DFT results

At the r2SCAN level, a neutral Ag vacancy in Sc4AuAg2In [R-3m] (32-atom cell) shows a density of states within about 0.4 eV of the Fermi level of 0.780 states/eV per atom. According to r2SCAN, a neutral vacancy on the silicon sublattice (site 2 of 3) in Ca2Rh3AlSi4 [P-4m2] (30 atoms per supercell) has a density of states within about 0.4 eV of the Fermi level of 0.482 states/eV per atom. According to r2SCAN, hcp Y has a density of states within about 0.4 eV of the Fermi level of 1.643 states/eV per atom. According to HSE06, Ta6CoSn2 [P31m] has a density of states within about 0.4 eV of the Fermi level of 0.419 states/eV per atom.